Calculated properties

r2SCAN gives La2Pd3AuZn4 in P-4m2 a bare intraband plasma frequency ħω_p of 4.71 eV, a lowest bare plasma energy over all polarisations of 3.85 eV, an energy of the lowest-lying plasmon of 10.75 eV, a localised surface plasmon Q factor (−ε_1/ε_2) for 633 nm light of 0.40, a fraction of incident sunlight absorbed by an opaque specimen of 33 % and a luminous transmittance of a 10 nm thick film of 31 %. r2SCAN predicts that CaScAu2Si2 in P-6m2 has a bare intraband plasma frequency ħω_p of 4.02 eV, a lowest bare plasma energy over all polarisations of 3.85 eV, an energy of the lowest-lying plasmon of 12.90 eV, a fraction of incident sunlight absorbed by an opaque specimen of 50 %, a luminous transmittance of a 10 nm thick film of 31 % and a hyperbolic bandwidth of 0.00 eV. r2SCAN gives Pd2AgZn3 in P4/mmm a bare intraband plasma frequency ħω_p of 7.44 eV, a lowest bare plasma energy over all polarisations of 6.99 eV, a localised surface plasmon Q factor (−ε_1/ε_2) for 633 nm light of 2.2, a fraction of incident sunlight absorbed by an opaque specimen of 23 %, a luminous transmittance of a 10 nm thick film of 50 % and a hyperbolic bandwidth of 0.00 eV. r2SCAN predicts that Ba3Ag3Ga8 in Immm has a bare intraband plasma frequency ħω_p of 3.29 eV, a lowest bare plasma energy over all polarisations of 3.00 eV, an energy of the lowest-lying plasmon of 11.11 eV, a fraction of incident sunlight absorbed by an opaque specimen of 41 %, a luminous transmittance of a 10 nm thick film of 18 % and a hyperbolic bandwidth of 0.00 eV.